DFT results

Within HSE06, zinc-site aluminum (Al_Zn) in cubic spinel ZnIn2S4 is found to have a (+1/0) CTL above the VBM of 2.35 eV and a (+1/0) CTL below the CBM of 0.01 eV.
Within r²SCAN, Hf on Zr's site next to a vacancy of Zr in monoclinic ZrO2 [P21/c] (remark: the host may rearrange around Hf_Zr–v_Zr(-1); Hf_Zr–v_Zr can rearrange into a lower defect) is found to have a (-1/-4) CTL above the VBM of 1.23 eV.
N on O's site in RbLaW2O8 [C2/m] (site 4i at 0.49 0 0.65) was studied in r²SCAN with HSE06 band edges (remark: further charges may be stable), where its (+3/+1) CTL above the VBM equals 1.27 eV, its (+3/+1) CTL below the CBM equals 3.93 eV, its (+1/0) CTL above the VBM equals 1.42 eV, its (+1/0) CTL below the CBM equals 3.78 eV, its (0/-1) CTL above the VBM equals 2.20 eV and its (0/-1) CTL below the CBM equals 3.00 eV.
Oxygen-site chlorine (Cl_O) in CaPdP2O7 [Imma, #74] (16j site at (0.22, 0.14, 0.44)) was studied in r²SCAN with HSE06 band edges, where its (+1/0) CTL above the VBM equals 1.04 eV and its (+1/0) CTL below the CBM equals 1.34 eV.
Zirconium-site titanium (Ti_Zr) in non-crystalline O0.6364Zr0.1818Al0.1818 (avg. over sites) was studied in HSE06 (remark: this method failed its lab check; a learned potential made the glass), where its (0/-1) CTL above the VBM equals 3.57 eV and its (0/-1) CTL below the CBM equals 1.71 eV.
Indium on the calcium site (In_Ca) in garnet-type Ca3In2Si3O12 was studied in DD-RSH-CAM (remark: further charges may be stable), where its (+1/-1) CTL above the VBM equals 5.62 eV and its (+1/-1) CTL below the CBM equals 1.91 eV.
Hydrogen at an interstitial site (H_i) in Ba2LaTaO6 [P21/c, #14] was studied in HSE06, where its (+1/-1) CTL above the VBM equals 3.89 eV and its (+1/-1) CTL below the CBM equals 1.20 eV.
Within HSE06, a vacancy on the gallium sublattice (V_Ga) in InGaN2 [I-42d, #122] is found to have a (+3/+1) CTL above the VBM of 0.70 eV, a (+3/+1) CTL below the CBM of 0.79 eV, a (+1/0) CTL above the VBM of 1.49 eV and a (+1/0) CTL below the CBM of 0.01 eV.
Sodium-site terbium (Tb_Na) in Na3Sn2ClF6 [R-3c, #167] (Wyckoff site 12c, atomic coordinates 0, 0, 0.18) was studied in HSE06 (remark: further charges may be stable; 4f levels left out), where its (+2/0) CTL above the VBM equals 3.32 eV and its (+2/0) CTL below the CBM equals 0.91 eV.
Zinc-site thulium (Tm_Zn) in ZnRh2Se4 [Fd-3m, #227] was studied in r²SCAN with HSE06 band edges (remark: further charges may be stable; 4f levels left out), where its (+1/0) CTL above the VBM equals 1.31 eV and its (+1/0) CTL below the CBM equals 0.02 eV.
Within PBE0, the vacancy–hydrogen complex (V_N–H_i) in h-BN [P63/mmc, #194] is found to have a (+2/0) CTL above the VBM of 1.72 eV and a (0/-1) CTL above the VBM of 5.31 eV.
An antimony self-interstitial (Sb_i) in SrZn2Sb2 [P-3m1, #164] was studied in HSE06, where its (+1/0) CTL above the VBM equals 0.19 eV, its (+1/0) CTL below the CBM equals 0.18 eV, its (0/-1) CTL above the VBM equals 0.23 eV and its (0/-1) CTL below the CBM equals 0.14 eV.
Within r²SCAN with HSE06 band edges, a vacancy on the yttrium sublattice (V_Y) in YP5 [P21/m, #11] (remark: further charges may be stable) is found to have a (0/-3) CTL above the VBM of 0.56 eV and a (0/-3) CTL below the CBM of 0.14 eV.
Silver on the tantalum site (Ag_Ta) in AgTaS3 [Cmcm, #63] was studied in HSE06 (remark: further charges may be stable), where its (0/-1) CTL above the VBM equals 0.02 eV, its (0/-1) CTL below the CBM equals 0.36 eV, its (-1/-2) CTL above the VBM equals 0.09 eV and its (-1/-2) CTL below the CBM equals 0.30 eV.
The lanthanum–niobium complex (La_Hf–Nb_Hf) in m-HfO2 was studied in r²SCAN, where its (+1/0) CTL above the VBM equals 0.01 eV, its (0/-1) CTL above the VBM equals 3.37 eV and its (-1/-2) CTL above the VBM equals 3.99 eV.
The boron–boron complex (B_C–B_C) in cubic diamond (C) was studied in r²SCAN, where its (0/-1) CTL above the VBM equals 0.88 eV and its (-1/-2) CTL above the VBM equals 2.27 eV.
Within r²SCAN+rVV10 with HSE06 band edges, a vacancy on the nitrogen sublattice (V_N) in C11H13ClN2O2 [P21, #4] (site 2a: 0.15 0.18 0.61) (remark: further charges may be stable) is found to have a (0/-1) CTL above the VBM of 3.10 eV and a (0/-1) CTL below the CBM of 1.08 eV.
Oxygen-site nitrogen (N_O) in Ca3MgO4 [Cmmm, #65] (Wyckoff site 4h, x = 0.26, y = 0, z = 0.5) was studied in r²SCAN with HSE06 band edges (remark: further charges may be stable), where its (+2/0) CTL above the VBM equals 1.12 eV, its (+2/0) CTL below the CBM equals 4.49 eV, its (0/-1) CTL above the VBM equals 2.46 eV and its (0/-1) CTL below the CBM equals 3.16 eV.
Mg on Bi's site in Bi10O12(SeO4)3 [C2] (site 4c at 0.24 0.5 0.82) was studied in HSE06 (remark: further charges may be stable), where its (+2/-1) CTL above the VBM equals 1.24 eV and its (+2/-1) CTL below the CBM equals 2.67 eV.
Antimony-site aluminum (Al_Sb) in CsSbPo2 [P21/c, #14] was studied in r²SCAN+rVV10 with HSE06 band edges, where its (+2/0) CTL above the VBM equals 0.21 eV and its (+2/0) CTL below the CBM equals 0.54 eV.
Within HSE06, hydrogen at an interstitial site (H_i) in BaV2TeO8 [P21/c, #14] is found to have a (+1/0) CTL above the VBM of 1.53 eV and a (+1/0) CTL below the CBM of 2.35 eV.
Substitutional barium (Ba_Si) in diamond cubic Si [Fd-3m, #227] was studied in r²SCAN with HSE06 band edges, where its (+2/+1) CTL above the VBM equals 0.03 eV and its (+2/+1) CTL below the CBM equals 1.11 eV.
Hf vacancy in Hf3GeO8 [I-42m] (site 2a at 0 0 0) was studied in r²SCAN with HSE06 band edges (remark: further charges may be stable), where its (+2/-3) CTL above the VBM equals 1.42 eV, its (+2/-3) CTL below the CBM equals 4.96 eV, its (-3/-4) CTL above the VBM equals 1.54 eV and its (-3/-4) CTL below the CBM equals 4.85 eV.
Within r²SCAN with HSE06 band edges, F on O's site in MgHgO2 [R-3m] is found to have a (+1/0) CTL above the VBM of 2.02 eV, a (+1/0) CTL below the CBM of 1.19 eV, a (0/-1) CTL above the VBM of 2.82 eV and a (0/-1) CTL below the CBM of 0.39 eV.